crystal; symmetry; case; functional; remark; result; measured
FePt9Ga2; P4/mmm, #123; neutral Ga_Pt (site 3 of 4), 48-atom supercell, elemental reference states; PET-OMat-S (machine-learned potential); not the ground state; ΔEf -0.72 eV; -
Fr2CrF5; P4/mmm; -; r2SCAN+U; -; total magnetic moment per atom 0.00 μB/atom; -
Tm(SeO3)Cl; Pnma, #62; -; r²SCAN; -; "shear modulus G 24.8 GPa; Young's modulus (Y) 63.4 GPa; Poisson's ratio σ 0.28; theoretical density 5.14 g/cm³; bulk modulus under hydrostatic loading 37.5 GPa; Ranganathan–Ostoja-Starzewski anisotropy index 4.9"; -
NbMoIr6; P-6m2, #187; ε_[1-100] = +2.4%, uniaxial; r²SCAN; -; volume per atom 14.9 Å^3/atom; -
Hf2ZrNi9; P-3m1, #164; (10-10)-oriented surface, spin-paired calculation; GGA-PBEsol; -; work function φ 4.25 eV; -
SrGa4O7; Pmn21, #31; neutral Va_O (site 4 of 4), 48 atoms per supercell; HSE; doubtful: the cell isn't fully relaxed; "theoretical largest energy gap near the Fermi level 3.496 eV; theoretical energy gap between occupied and unoccupied states 3.496 eV"; -
Ru2GaAl; P4/mmm, #123; -; r²SCAN; -; "density of states within about 0.2 eV of the Fermi energy 0.802 states/eV per atom; mean Fermi speed 4.632 10⁵ m/s; direction-averaged Drude plasma frequency 7.420 eV; ħω_p,ab 7.445 eV; free-carrier plasma energy in the c direction 7.370 eV; orientation-averaged ρλ product 6.039 10⁻¹⁶ Ω m²"; -
Ca2Ga2Si; C2/m, #12; -; r²SCAN; -; volume per atom 23.2 Å^3/atom; -
Ba2NdRuO6; C2/m, #12; (100)-oriented surface, O-terminated, with 2 Ba beneath, from the bulk band edges; r²SCAN; 4f levels left out; CBM depth below vacuum 2.38 eV; -
orthorhombic AlInN2(010) [wurtzite (10-10)]/monoclinic YTaO4(001); -; -; r2SCAN+rVV10 with HSE06 band edges; -; "hole barrier from the film into the substrate 2.26 eV; electron barrier from the substrate into the film -0.854 eV"; -
RbNaTiF6; P312, #149; -; r²SCAN; -; "electron effective mass for density of states calculations 39 mₑ; electron effective density of states (Nc) at 300 K 6e+21 cm^-3; energy separation to the next conduction band 0.00 eV; hole DOS effective mass 44 mₑ; effective valence band density of states (300 K) 7.3e+21 cm^-3; splitting of the top two valence bands 0.00 eV"; -
W2Ir3B5; Imm2; -; r2SCAN+rVV10; -; formation energy from the elements -0.38 eV atom⁻¹; -
Ga4SnO8; C2/m, #12; -; HSE; -; "theoretical smallest direct gap 4.03 eV; bandgap calculated with spin–orbit coupling (SOC) 4.00 eV"; -
AuAg; Pm-3m, #221; -; r²SCAN; -; formation energy from the elements -0.03 eV atom⁻¹; Ag0.5Au0.5 (alloy, Fm-3m): formation enthalpy = -0.95 kcal/mol (solid solution)
Ta2Fe7; Fmmm, #69; -; r²SCAN; -; "Ta 5d partial density of states at the Fermi level per eV per Ta atom 0.49; Fe 3d partial density of states at the Fermi level per eV per Fe atom 0.41"; -
cesium hydrogen sulfide; I4/m, #87; -; r2SCAN+rVV10; -; "zz component of the H electric-field-gradient tensor in its principal axis system 2.00 ×10²¹ V/m²; (Vxx − Vyy)/Vzz at the H site 0.01; absolute value of the nuclear quadrupole coupling constant of hydrogen 0.138 MHz; H NQR frequency ν_NQR (highest line) 0.104 MHz; zz component of the S electric-field-gradient tensor in its principal axis system 17.4 ×10²¹ V/m²; (Vxx − Vyy)/Vzz at the S site 0.06"; -